DFT results

CaZn2Al2 (I4/mmm)
functional: DFT-r2SCAN
computed band gap: 0.00 eV

YFeF5 (C2/c)
functional: r2SCAN+U
bulk modulus: 93 GPa

Sr4Ca4Mn7TiO24 (Cm)
functional: r2SCAN+U
mean Bader basin volume (Sr): 14.3 Å³
mean Bader basin volume (Ca): 11.3 Å³
mean Bader basin volume (Mn): 6.5 Å³
mean Bader basin volume (Ti): 6.5 Å³
mean Bader basin volume (O): 11.5 Å³

Rb3SrZn2F9 (P-3m1)
functional: r2SCAN shifted to the HSE06 gap
refractive index at long wavelengths: 1.47
electronic permittivity: 2.17
refractive index at 589 nm: 1.48
birefringence at long wavelengths: 0.002
birefringence at 589 nm: 0.002
Abbe number: 99

Au2(Se6)(AsF6)2 (P-1)
functional: r2SCAN+rVV10
electron mass within layers: 1.4 m_e
electron density of states mass: 4.2 m_e
effective density of conduction states at 300 K: 2.2e+20 per cm³
distance to the next conduction band: 0.47 eV
hole mass: 6.8 m_e
hole mass within layers: 4.7 m_e

Cs2ThBr5Cl (I4mm)
functional: r2SCAN+rVV10
mean on site force constant (Cs): 16 N/m
mean on site force constant (Th): 229 N/m
mean on site force constant (Br): 55 N/m
mean on site force constant (Cl): 57 N/m

Ca2ZrO4 (Pbam), conduction-band electrons
functional: r2SCAN + spin-orbit coupling
Seebeck coefficient at 900 K (doping 1e+18 per cm³): -683 μV/K
Seebeck coefficient at 900 K (doping 1e+19 per cm³): -485 μV/K
Seebeck coefficient at 900 K (doping 1e+20 per cm³): -291 μV/K
Seebeck coefficient at 900 K (doping 1e+21 per cm³): -123 μV/K

Pd2Au3Sn2 (C2/m)
functional: DFT-r2SCAN
electrons per atom (filled shells, Pd 4d): 9.4
band centre from the Fermi level (filled shells, Pd 4d): -2.88 eV
electrons per atom (filled shells, Au 5d): 9.7
band centre from the Fermi level (filled shells, Au 5d): -4.81 eV
electrons per atom (filled shells, Sn 5s): 1.5
band centre from the Fermi level (filled shells, Sn 5s): -7.60 eV

VCo2Ga (Pm-3m)
functional: PBEsol+DMFT
largest lasting moment of a d shell in the paramagnet: 0.460 μB
largest instantaneous moment of a d shell: 1.868 μB
mass enhancement of the quasiparticles: 1.688

Y3CBr5 (P-1)
functional: r2SCAN+rVV10
electron mass (at 10° from a): 0.80 m_e
electron mass (at 8° from b): 3.2 m_e
electron mass (at 6° from the normal to the ab plane): 10 m_e

ScRu3Ga2 (Cmmm)
functional: DFT-r2SCAN
interband ε2 (0.5 eV): 54
interband ε2 (0.75 eV): 34
interband ε2 (1 eV): 28
interband ε2 (1.25 eV): 21
interband ε2 (1.5 eV): 17
interband ε2 (2 eV): 13

HfZrAg6 (Pmm2)
functional: DFT-r2SCAN
width of hyperbolic range: 0.00 eV
mean interband ε2 from 800 to 2500 nm: 30

Mg14FeCrO16 (Pmmm)
functional: r2SCAN+U
remark: without LO-TO splitting
top optical phonon: 634 cm-1

BaAuGe2 (R-3m)
functional: DFT-PBEsol
elastic Debye temperature: 200.3 K

BaRhAsO6 (P312)
functional: DFT-r2SCAN
isochoric specific heat at 298 K: 0.405 J/(g K)

Sr2Pt4AuSn3 (P-4m2), 119Sn Mössbauer spectrum
functional: DFT-r2SCAN
mean isomer shift against CaSnO3 or SnO2: 1.71 mm/s

KEu(SeO4)2 (P-1)
functional: DFT-r2SCAN
site moments (Eu): 5.97 μB

Sc8Si3Te4Se (R-3m)
functional: DFT-r2SCAN
reflectance (450 nm): 38 %
reflectance (550 nm): 36 %
reflectance (633 nm): 44 %
reflectance (650 nm): 44 %

weberite-type Ag2NiCrF7 (Imma)
functional: r2SCAN+U
elastic constant (C11): 158 GPa
elastic constant (C12): 76.5 GPa
elastic constant (C13): 58.5 GPa
elastic constant (C22): 119 GPa
elastic constant (C23): 71.5 GPa
elastic constant (C33): 111 GPa

CsPdI2Br6 (C2)
functional: r2SCAN+rVV10
electron density of states mass: 2.4 m_e
effective density of conduction states at 300 K: 9.1e+19 per cm³
distance to the next conduction band of its spin: 0.08 eV
hole mass: 8.4 m_e
hole density of states mass: 7.8 m_e
effective density of valence states at 300 K: 5.5e+20 per cm³

Ba3Sr6La6Al6Re4O35 (Immm)
functional: DFT-HSE06
computed least direct gap: 2.83 eV

Y5NbRu6 (Immm)
functional: DFT-r2SCAN
states at the Fermi level per eV per atom of its element (Y 4d): 0.33
states at the Fermi level per eV per atom of its element (Nb 4d): 0.52
states at the Fermi level per eV per atom of its element (Ru 4d): 0.43

ScAu8Ga2 (C2/m)
functional: DFT-r2SCAN
interband ε2 (0.5 eV): 59
interband ε2 (0.75 eV): 70
interband ε2 (1 eV): 57
interband ε2 (1.25 eV): 52
interband ε2 (1.5 eV): 39
interband ε2 (2 eV): 27

TiAgAl (P6_3/mmc), on the lattice of TiPdAl
functional: PBEsol+DMFT
largest lasting moment of a d shell in the paramagnet: 0.282 μB
largest instantaneous moment of a d shell: 1.697 μB
mass enhancement of the quasiparticles: 1.232